DFT results

Sc5Te4Se4 (#2) | r2SCAN+rVV10 | density 4.94 g/cm³ | energy above competing phases 90 meV/atom | cohesive energy 4.79 eV/atom | states at Fermi level 0.11 per eV per atom
a-Zn-Ga-Sn-In-O (cation ratio Zn:Ga:Sn:In = 33:31:24:12) | r2SCAN+rVV10 (remark: a learned potential made the glass) | density 5.940 g/cm³ | Young's modulus 111.136 GPa | mean coordination of the cations 4.916 | mean bond length 2.008 Å | formation energy -1.780 eV/atom
amorphous Ge38S53.3Te8.7 | a learned potential | density 3.312 g/cm³ | number density 35.763 atoms/nm³ | mean coordination 2.743
1T-WS2 (P-3m1) | r2SCAN+rVV10 | density 7.582 g/cm³ | mean distance to the nearest neighbour 2.419 Å | lattice constant a 3.229 Å | lattice constant c 6.014 Å | shortest distance from W to another atom 2.419 Å; vs expt.: WS2 (P63/mmc): density 7.4 g/cm³